Computed values

Calculations on NbAgCs₂Te₄ [Fddd] with r2SCAN+rVV10 yield a K0 of 16 GPa.
Calculations on In₂Co₃O₈ [C2/m] with r2SCAN (remark: the magnetic order is undecided) yield a largest atomic magnetic moment of 0.32 μ_B, a μ0M of 0.09 T, an absolute value of the spin polarization at EF of 100 % and an energy change from FM to the most stable non-FM ordering of 3 meV per magnetic atom.
Calculations on Zn5STe4 [Imm2] with HSE06 yield a calculated Eg (direct) of 1.948 eV.
With HSE06, we obtain for n-type carriers in TmTlSe₂ [R3̄m] a thermoelectric power at 900 K and a carrier density of 1e+18 cm⁻³ of -720 μV/K, a thermoelectric power at 900 K and a carrier density of 1e+19 cm⁻³ of -522 μV/K, a thermoelectric power at 900 K and a carrier density of 1e+20 cm⁻³ of -325 μV/K and a thermoelectric power at 900 K and a carrier density of 1e+21 cm⁻³ of -148 μV/K.
Calculations on C6H16MgO8 [P21/c] with r2SCAN+rVV10 yield a Pugh ratio (K/G) of 3.36, a speed of sound (longitudinal) of 5.01 km s⁻¹, a transverse speed of sound of 2.31 km s⁻¹, an average sound velocity of 2.60 km s⁻¹, a characteristic Debye temperature Θ of 382 K and a minimum lattice thermal conductivity κ_min of 1.3 W/(m K).
Calculations on amorphous W70Pd18Co12 with r2SCAN (remark: a learned potential made the glass; some cells are partly ordered) yield a harmonic specific heat at 100 K of 0.113 kJ/(kg K), a harmonic specific heat at 150 K of 0.136 kJ/(kg K), a harmonic specific heat at 200 K of 0.146 kJ/(kg K), a harmonic specific heat at 250 K of 0.151 kJ/(kg K), a harmonic specific heat at 300 K of 0.154 kJ/(kg K) and a harmonic specific heat at 400 K of 0.157 kJ/(kg K).
With r2SCAN+rVV10, we obtain for Y6MoSb2 [P-62m] a DOS(EF) of 0.52 per eV per atom.
With r2SCAN+rVV10, we obtain for AlInCu₂Te₄ [I4̄] an average on-site IFC (Cu) of 66 N/m, an average on-site IFC (In) of 119 N/m, an average on-site IFC (Al) of 131 N/m and an average on-site IFC (Te) of 128 N/m.